Calculated properties

HSE06 run on γ-TiAl (P4/mmm) finished: conventional cell volume (2 atoms) = 32.04 Å³, volume per atom = 16.02 Å³
r2SCAN run on BrO4TmW (P-1) finished: unit cell volume = 485.8 Å³, number of atoms in the cell = 28
PBEsol run on pyrochlore Lu2O7Ru2 (remark: doubtful) finished: unit cell volume = 998.1 Å³, number of formula units Z = 8
PET-MAD-S 1.6 (machine-learned potential) run on AcNaTe2 (P63/mmc) finished: cell volume (Z = 2) = 297.9 Å³
PBEsol run on Li2FeCoO4 (C2/m) finished: unit cell volume (Z = 2) = 127.0 Å³
r2SCAN run on Cs2I6InLa (P4/mmm) finished: unit cell volume (10 atoms) = 543.5 Å³
MACE-MPA-0 (machine-learned potential) run on chalcopyrite-type Sb2SnZn finished: cell volume (16 atoms) = 515.0 Å³, volume per atom = 32.19 Å³
LDA run on PdSe2 (Pa-3) finished: volume of the unit cell (Z = 4) = 226.9 Å³
r2SCAN run on CuO2Zr4 (P63/mmc) finished: cell volume = 220.1 Å³, number of formula units Z = 2
PBE run on AlH3 (R-3c) finished: unit-cell volume (hexagonal axes) = 207.0 Å³, number of formula units Z = 6
r2SCAN run on FeLiP (Pnma) finished: cell volume V = 158.6 Å³, number of formula units Z = 4
r2SCAN-L run on ScTa3Zr2 (P-62m) finished: unit cell volume = 123.2 Å³, number of formula units Z = 1